Computed values

* K2UGeO6 (space group P42/m): r2SCAN+rVV10 static dielectric constant 14.8
* BiF5 (space group I4/m): HSE static dielectric constant 5.1
* K2Se5 (space group Cmcm, orthorhombic): r2SCAN+rVV10 static dielectric constant 23.2
* USb2O6 (space group C2/m, monoclinic): r2SCAN+rVV10 static dielectric constant 17.6
* K2MgCl4 (space group P21): r²SCAN static dielectric constant 6.1
* SrTiO3 (space group R3m, rhombohedral): GGA-PBEsol static dielectric constant 423.3 [measured: SrTiO3 (Pm-3m): static permittivity = 310 (293 K)]
* Mo3Te2O15 (space group Cc, monoclinic): r²SCAN static dielectric constant 20.4
* anatase-type SnO2 (space group I4_1/amd, tetragonal): r²SCAN static dielectric constant 8.9 [measured: SnO2 (P42/mnm): static permittivity = 9 (ceramic)]
* LuSiGeNbO8 (space group I-4m2, tetragonal): GGA-PBE static dielectric constant 17.3
* Nd2Ti2O7 (space group P21): GGA-PBEsol static dielectric constant 37.4 [measured: static permittivity = 36.5 ((110) layered perovskite, at microwave frequency)]
* BAlN2 (space group P-4m2, tetragonal): GGA-PBEsol static dielectric constant 10.3
* Li2BeF4 (space group Pnma, orthorhombic): r2SCAN+rVV10 static dielectric constant 3.2
* AcOBr (space group P4/nmm): r²SCAN static dielectric constant 13.2
* ZrSiO4 (space group P-6m2, hexagonal): GGA-PBEsol static dielectric constant 4.2 [measured: ZrSiO4 (zircon, I41/amd): static permittivity = 12 (293 K)]
* CdSe (space group F-43m), on the lattice of CdS: GGA-PBEsol (remark: doubtful) static dielectric constant 10.0 [measured: unstrained CdSe (P63mc): static permittivity = 10.2 (300 K, for longitudinal acoustic mode)]
* SrCa2F6 (space group I4/mmm, tetragonal), under biaxial strain of -1% in the (001) plane: GGA-PBE static dielectric constant 8.4
* zinc-blende AlP (space group F-43m, cubic), under biaxial strain of +1.5% in the (001) plane: GGA-PBE static dielectric constant 10.4 [measured: unstrained AlP (zincblende, F-43m): static permittivity = 9.8 (298 K)]
* ScTaO4 (space group Pc), at 3 GPa: GGA-PBEsol static dielectric constant 21.4
* zinc-blende ZnSe: GGA-PBE (remark: doubtful) static dielectric constant 10.8 [measured: static permittivity = 9.1 (unclamped)]
* In2O3 (space group P-3m1, trigonal): GGA-PBE (remark: doubtful) static dielectric constant 46.6
* Ruddlesden–Popper NaSmTiO4 (space group P4/nmm, tetragonal): r²SCAN static dielectric constant 24.9
* BaReH9 (space group P6_3/mmc, hexagonal): GGA-PBE static dielectric constant 12.3
* MgIn2HfO6 (space group P-3m1, trigonal): r²SCAN static dielectric constant 18.9
* WMo3S8 (space group Cm): PBE+D3(BJ) static dielectric constant 12.9